Computed values

r2SCAN+rVV10 gives Y3Se2 [R-3m] a magnetisation of 0.093 T and a spin polarisation at Fermi level of -37 %.
r2SCAN+rVV10 predicts that hexagonal ZrH2Cl3 [P6_3/mmc] has a magnetisation of 0.010 T and a spin polarisation at Fermi level of 9 %.
r2SCAN predicts that monoclinic Pt8Rh2Zr [C2/m] has a magnetisation of 0.16 T and a spin polarisation at Fermi level of -1 %.
r2SCAN predicts that monoclinic Ru2InSr6O12 [C2/m] has a magnetisation of 0.19 T and a spin polarisation at Fermi level of -100 %.
r2SCAN gives hexagonal MnNbP [P-62m] a magnetisation of 0.23 T and a spin polarisation at Fermi level of 18 %.
r2SCAN gives monoclinic V2MnNa2S6 [C2/m] a magnetisation of 0.39 T and a spin polarisation at Fermi level of 100 %.
r2SCAN+rVV10 predicts that triclinic C12H22Co5O14 [P-1] has a magnetisation of 0.075 T.
r2SCAN+rVV10 predicts that Ag3Hg2Cl8 [C2/m] has a magnetisation of 0.016 T and a spin polarisation at Fermi level of -49 %.
r2SCAN gives tetragonal PtEu2BaO5 [P-4b2] a magnetisation of 1.06 T and a spin polarisation at Fermi level of 100 %.
r2SCAN predicts that monoclinic Ga2Co4Ca3 [C2/m] has a magnetisation of 0.29 T and a spin polarisation at Fermi level of 17 %.
r2SCAN predicts that Y2Rh2O7 [Fd-3m] has a magnetisation of 0.18 T and a spin polarisation at Fermi level of -100 %.
r2SCAN predicts that Y2FeAl3 [R-3m] has a magnetisation of 0.27 T.
r2SCAN predicts that cubic PtNi5Se8 [F-43m] has a magnetisation of 0.034 T and a spin polarisation at Fermi level of 28 %.
r2SCAN+rVV10 gives monoclinic VNi2S3 [P2_1/m] a magnetisation of 0.024 T and a spin polarisation at Fermi level of -17 %.
r2SCAN predicts that Co2Pt [Pnma] has a magnetisation of 1.32 T and a spin polarisation at Fermi level of -72 %.
r2SCAN predicts that tetragonal GaFeRh2 [P4/mmm] has a magnetisation of 0.97 T and a spin polarisation at Fermi level of -43 %.